DFT results

compound; space group; case; functional; remark; result; observed
CaPd4Sn2; P4_2/mnm, no. 136; (210) slab; r2SCAN meta-GGA; -; work function 3.63 eV; -
Au3BaSn4; P4/mmm, no. 123; -; r2SCAN meta-GGA; metallic, and in good metals electrons carry most of the heat; "bulk over shear modulus 3.67; longitudinal sound speed 3.12 km/s; transverse sound speed 1.40 km/s; mean sound speed 1.58 km/s; Debye temperature 159 K; minimum lattice thermal conductivity 0.38 W/(m K)"; -
MgTiIrAl; F-43m; Ge on Al's site, in the growth that favours it most; r2SCAN with HSE06 band edges; -; "formation energy with Fermi level at valence band top (charge +1) 0.38 eV; formation energy with Fermi level at valence band top (charge 0) 1.99 eV"; -
FrRb3Na2Bi2; P3m1; -; r2SCAN+rVV10 shifted to the HSE06 gap; -; "calculated onset above band gap 0.26 eV; onset of direct absorption at 10 per μm 1.72 eV; direct absorption at 589 nm 29 per μm; efficiency of an ideal solar cell 0.5 μm thick by direct absorption 5.7 %"; -
Cu2Mn3NiO8; R-3m, no. 166; -; r2SCAN+U; -; magnetic moment 0.50 μB/atom; CuNi0.5Mn1.5O4 (alloy, spinel): saturation moment per atom 0.45 μB (4.2 K)
GeRuSc; Pnma, no. 62; -; r2SCAN meta-GGA; -; "interband ε2 (0.5 eV) 38; interband ε2 (0.75 eV) 24; interband ε2 (1 eV) 25; interband ε2 (1.25 eV) 25; interband ε2 (1.5 eV) 23; interband ε2 (2 eV) 19"; -
CuGa2Al2; I4/mmm; spin-orbit: if heavy; linear response in r2SCAN; -; electron-phonon coupling λ 0.54; -
O11Pr2Te4; C2/c, no. 15; at 300 K; r2SCAN meta-GGA; -; "frequency below which heat is carried in 100 nm grains (50%) 46 cm-1; frequency below which heat is carried in 100 nm grains (90%) 182 cm-1"; -
cubic Mg3P2(100) grown on t-ZrO2(001); -; -; r2SCAN+rVV10; -; "work of separation 1.56 J/m²; shortest distance across 1.99 Å; interface dipole 0.08 eV"; -
AlFeNb; Imma, no. 74; -; r2SCAN meta-GGA; -; "mean Bader basin volume (Nb) 16.4 Å³; mean Bader basin volume (Fe) 17.9 Å³; mean Bader basin volume (Al) 9.3 Å³"; -
cubic YPt3(111) grown on hexagonal BN(0001); -; -; r2SCAN+rVV10; this method failed a lab check: work of separation; work of separation 0.56 J/m²; -
I-42m Zr3GeO8(001) on Cmc21 Si2N2O(110); -; -; r2SCAN+rVV10 with HSE06 band edges; -; "valence offset (film less substrate) -1.35 eV; conduction offset (film less substrate) -2.28 eV"; -
alpha-dibasic lead sulfate; -; -; r2SCAN+rVV10; -; "electron density of states mass 2.8 m_e; effective density of conduction states at 300 K 1.2e+20 per cm³; distance to the next conduction band 0.36 eV; hole mass 3.0 m_e; hole density of states mass 7.4 m_e; effective density of valence states at 300 K 5.1e+20 per cm³"; -
B2Ba2ClHoO6; P2_1/m, no. 11; Mg atom occupying a Ho lattice site (MgHo); r2SCAN with HSE06 band edges; further charges may be stable; emission width at 300 K (electron capture at charge 0) 0.78 eV; -
Au2Mg13; P-1, no. 2; -; r2SCAN meta-GGA; -; formation energy -0.18 eV/atom; -
zinc blende mercuric selenide; F-43m, no. 216; Zn atom occupying a Hg lattice site (ZnHg), 1 in 16; HSE06 hybrid DFT; doubtful: it includes the strain energy of another functional's geometry; substitution energy -1.02 eV; -